Simulation summary

At the r2SCAN level, Zr5CoRu4 in P4/mmm shows a N(EF) of 0.35 per eV per atom.